Ba2GeTe2Se2 in P21/m, monoclinic, at 300 K by r²SCAN+rVV10 → phonon frequency at which cumulative κ_lat reaches 50% of the total 25 cm⁻¹, phonon frequency at which cumulative κ_lat reaches 90% of the total 79 cm⁻¹
In2TeSe in P-6m2, hexagonal, at 300 K by r²SCAN+rVV10 → phonon frequency at which cumulative κ_lat reaches 50% of the total 36 cm⁻¹, phonon frequency at which cumulative κ_lat reaches 90% of the total 68 cm⁻¹